DFT results

With r2SCAN meta-GGA, we obtain for monoclinic K2PtP4 (C2/m) a unit cell volume of 330.4 Å³, a number of formula units Z of 2 and a volume per atom of 23.60 Å³. With r2SCAN meta-GGA, we obtain for La7Ti8Sb8O45(BO3) (P3) a unit cell volume (72 atoms) of 979.9 Å³.